Computed values

DFT (r2SCAN) run on Sr2Ni2Cu15 [R-3m, No. 166] finished: formation energy = 0.00 eV per atom
r2SCAN+rVV10 run on monolayer WSe2 on AuAl2(111) finished: unrelaxed work of separation = 0.501 J/m², spacing = 2.755 Å, work function of the contact = 4.408 eV, change of vacuum level on adding the sheet = -0.171 eV
r2SCAN with HSE06 band edges run on β-calcium orthosilicate [P21/c, No. 14], F-for-O substitution (FO), site 4e at 0.28 0.51 0.06 finished: zero phonon line (hole capture at charge -1) = 4.98 eV, relaxation energy (hole capture at charge -1) = 1.78 eV, mean phonon energy (hole capture at charge -1) = 64 meV, lower bound on the Huang Rhys factor (hole capture at charge -1) = 27.8, classical barrier to nonradiative capture (hole capture at charge -1) = 1.43 eV, emission peak if radiative (hole capture at charge -1) = 3.19 eV
r2SCAN+rVV10 run on Ga2SnSe4 [Cccm, No. 66] finished: nearest neighbours (Ga–Se) = 2.40 Å, nearest neighbours (Sn–Se) = 3.15 Å
DFT (r2SCAN) run on IrPdCuAl [F-43m, No. 216] finished: lowest optical phonon at the zone centre (negative if imaginary) = 157.7 cm⁻¹
DFT (r2SCAN) run on non-crystalline Fe–B (87 at.% Fe and 13 at.% B) (remark: a learned potential made the glass) finished: density = 7.465 g/cm³, mean coordination = 12.358, mean bond length = 2.515 Å, formation energy = 0.067 eV/atom
PET-OMat-S (machine-learned potential) run on Cs3Rb2CuSbAs [R3m, No. 160] finished: elastic constant C44 = 6.24 GPa, Poisson's ratio (Hill average) = 0.260, longitudinal speed of sound in a polycrystal = 2.444 km/s, transverse speed of sound in a polycrystal = 1.393 km/s, elastic Debye temperature = 133.5 K
DFT (r2SCAN) run on double perovskite Nd2NiRuO6 (remark: 4f moments left out) finished: net magnetic moment = 0.00 μB per atom
DFT (r2SCAN) run on YPdAs [P63mc, No. 186] finished: interband ε2 (3 eV) = 12, interband ε2 (5 eV) = 7.9
r2SCAN+rVV10 shifted to the HSE06 gap run on GeClF [P1, No. 1] finished: refractive index at 589 nm (at 26° from a) = 1.81, refractive index at 589 nm (at 47° from c) = 1.91, refractive index at 589 nm (at 47° from b) = 2.08
DFT (r2SCAN) run on Ag5In2F12 [C2/m, No. 12] finished: volume = 13.9 Å³ per atom
r2SCAN+rVV10 run on Ba4SbOTe [Cmcm, No. 63] finished: interband ε2 (0.5 eV) = 8.5, interband ε2 (0.75 eV) = 10, interband ε2 (1 eV) = 3.9, interband ε2 (1.25 eV) = 1.4, interband ε2 (1.5 eV) = 0.96, interband ε2 (2 eV) = 1.6
r2SCAN+rVV10 run on AgMg2InSe4 [I-42m, No. 121], neutral missing Se atom (VSe), Se-rich finished: unrelaxed formation energy = 3.98 eV, change of net moment = 0.0 μB
r2SCAN+rVV10 run on BaSnS2 [Pmc21, No. 26] finished: mean electron effective mass = 0.34 electron masses
r2SCAN+rVV10 with HSE06 band edges run on hexagonal MoSe2(0001) on a trigonal La2O3(0001) substrate finished: valence offset (film less substrate) = 0.905 eV, conduction offset (film less substrate) = -2.97 eV
r2SCAN+rVV10 run on NiWTe4 [P21/m] finished: net magnetic moment = 0.00 μB per atom